When Heusler HfPd2Sn [Fm-3m] is calculated with PBEsol, the conventional cell volume is 277.3 Å³ and the number of atoms in the cell is 16. We ran r2SCAN on orthorhombic titanium copper boride (TiCuB) [Cmcm] and found that its unit cell volume (12 atoms) is 130.0 Å³.